| Crystal | Space group | System | Theory | Remark | Result |
|---|---|---|---|---|---|
| BaCu3S3 | Pm-3n | neutral S interstitial, 28-atom cell | MVS | - | density of states N(E) averaged over approximately EF ± 0.4 eV 0.379 states/eV per atom |
| YMnNiSi2 | I-4m2 | - | r²SCAN | - | local magnetic moment on Y 0.05 μB; local magnetic moment on Mn 3.32 μB; local magnetic moment on Ni 0.39 μB; local magnetic moment on Si -0.04 μB |
| TbMoO4Br | P-1 | - | r²SCAN | - | average partial charge on terbium by Bader partitioning 2.25 e; average partial charge on molybdenum by Bader partitioning 2.77 e; average partial charge on oxygen by Bader partitioning -1.08 e; average partial charge on bromine by Bader partitioning -0.70 e |
| HfCoBN | P4/nmm | - | r²SCAN | - | g(EF) 0.47 per eV per atom |
| Sr8LaTa6O24 | P1 | - | HSE | - | calculated energy gap including spin-orbit interaction 1.39 eV; density 6.44 g/cm^3; energy relative to competing phases 77 meV atom⁻¹ |
| Ca2FePt2 | Immm | - | r²SCAN | - | g(EF) 0.46 per eV per atom |
| Cu2ZnSiTe3S | Pc | - | PET-MAD-S 1.6+D3(BJ) (machine-learned potential) | - | heat of formation -0.31 eV per atom |
| NbMnIr6 | P-6m2 | - | r²SCAN | - | magnetization M 0.00 μ_B/atom |
| Cs2KMnF6 | I4/mmm | - | HSE | - | calculated Eg (direct) 3.60 eV |
| Sn2TaNbTe4 | P-6m2 | - | r2SCAN+rVV10 | - | real part of the dielectric function at 633 nm 6.6; imaginary part of the dielectric function at 633 nm 14 |
| Be2MnCl6 | C2/c | - | r2SCAN+U | - | magnetization M 0.00 μ_B/atom |
| RhSi on GaAs(110) | - | - | r2SCAN with HSE06 band edges | this method failed a lab check: a barrier's change between two contacts on one III–V crystal; this method failed a lab check: a barrier's change between two nitrides or other such compounds on Si or Ge | barrier height ΦBn 0.582 eV; barrier height ΦBp 0.643 eV |